Calculated properties

[r²SCAN] tetragonal ordered LaIr2Sb0.5As1.5 [P-4m2, no. 115]: average La Bader charge = 1.61 e, average Ir Bader charge = -0.85 e, average Sb Bader charge = 0.53 e, average As Bader charge = -0.12 e
[r²SCAN] cubic VCoGe [F-43m, no. 216] (remark: signs depend on the cell's orientation): EO coefficient r41 = -1.76 pm/V
[linear response in r²SCAN] orthorhombic YMg2In3 [Cmmm, no. 65]: electron-phonon coupling constant = 0.357
[r²SCAN] rhombohedral Ni2Be17 [R-3m, no. 166]: calculated bandgap energy = 0.0 eV
[r²SCAN] monoclinic ordered Ba0.5Sr0.5Mg [Cm, no. 8]: L* value = 81, color coordinate a* = 0.00, colour coordinate b* = 3, CIELAB chroma C* = 3
[HSE06+BSE] SiSbSe3 [R-3], sheet, 1 layer: EB of the lowest-lying direct exciton = 0.482 eV, energy of the first bright exciton = 1.789 eV
[r²SCAN] Y2MgRh2 [C2/c]: average Y Bader charge = 1.56 e, average Mg Bader charge = 1.35 e, average Rh Bader charge = -2.24 e
[r²SCAN+rVV10] a-Al0.61Ti0.29La0.1O1.645 (remark: a learned potential made the glass): mean Z*_Al = 2.98 e, mean Z*_La = 4.20 e, mean Z*_O = -2.14 e, mean Z*_Ti = 4.41 e
[r²SCAN] monoclinic NiRuSe4 [P21/c, no. 14], at 600 K: wavenumber below which vibrational modes carry 50% of the heat current = 85 1/cm, wavenumber below which vibrational modes carry 90% of the heat current = 148 1/cm
[r²SCAN] cubic BaGa4Sn12 [Im-3, no. 204]: formation enthalpy = 0.0 eV per atom
[r²SCAN+U] VSiO(PO4)2 [P4/ncc], at 600 K: phonon frequency below which 50% of the heat is carried for a grain size of 100 nm = 66 1/cm, phonon frequency below which 90% of the heat is carried for a grain size of 100 nm = 594 1/cm
[r²SCAN+rVV10] CsLuSe2 [P63/mmc]: CBM effective mass = 0.45 m₀
[r²SCAN] Mg30ZnNbO32 [P4/mmm]: Vzz at the Zn nucleus = -4.02 ×10²¹ V/m², EFG asymmetry parameter η at the Zn site = 0.00, unsigned quadrupole coupling constant (QCC) of Zn = 11.8 MHz, frequency of the uppermost Zn NQR line = 3.55 MHz, Vzz at the Nb nucleus = 0.63 ×10²¹ V/m², EFG asymmetry parameter η at the Nb site = 0.00
[r²SCAN+U+rVV10] monoclinic Zn2MnBr8 [C2/m, no. 12]: formation enthalpy = -0.8 eV per atom
[r²SCAN+U] monoclinic Ba3Cr2ZrO9 [C2, no. 5]: Pugh ratio (K/G) = 1.46, speed of longitudinal sound waves = 6.71 km/s, speed of sound (transverse waves) = 4.01 km/s, vm = 4.44 km/s, Debye temperature θD = 563 K, amorphous limit of the lattice thermal conductivity = 1.5 W/mK
[r²SCAN+D3(BJ)] Bi2S3O12 [C2/c], Ti substituting for Bi, 1 in 4 (remark: doubtful: differences from other cells or methods may come from unequal k-meshes, smearings or other settings): largest atomic spin magnetic moment = 0.801 Bohr magnetons
[r²SCAN+rVV10] rhombohedral ordered Mg0.8Zn0.2Se [R3m, no. 160]: mean force-constant self-term for Mg = 104 N/m, mean force-constant self-term for Zn = 84 N/m, mean force-constant self-term for Se = 118 N/m
[PBEsol] D019 Fe3Ge [P63/mmc], (10-10) surface, 13.1 Å film: surface energy σ = 1.7 J/m2
[SevenNet-l3i5 (machine-learned potential)] monoclinic ordered InP0.5Sb0.5 [Cm, no. 8]: volume = 31 Å^3/atom
[r²SCAN] LaPtGa [Pnma], neutral La vacancy, La-rich: formation energy without structural relaxation = 3.69 eV, change in total magnetic moment = 0.0 Bohr magnetons
[r²SCAN] tetragonal LaPd8 [I4/mmm, no. 139]: hyperbolic bandwidth = 0.00 eV, mean imaginary part of the interband dielectric function from 800 to 2500 nm = 41
[r²SCAN] cubic ordered Nb3Ga0.5Al0.5 [Pm-3, no. 200]: formation enthalpy = -0.2 eV per atom
[r²SCAN with HSE06 band edges] marcasite-type iron diselenide, F_Se: luminescence band width at 300 K for capture of a hole by the defect with charge -1 = 0.25 eV
[r²SCAN] monoclinic ordered In0.25Al0.75N [P21, no. 4]: volume = 12 Å^3/atom